Calculated properties

Formula	Symmetry	Functional	n(H 1s) per atom summed over filled states	Centroid of the occupied H 1s PDOS (E_VBM = 0) [eV]	n(I 5p) per atom summed over filled states	Centroid of the occupied I 5p PDOS (E_VBM = 0) [eV]
C₁₂H₈CuIN₄	P1̄, no. 2	r²SCAN+rVV10	0.6	-7.33	5.6	-2.33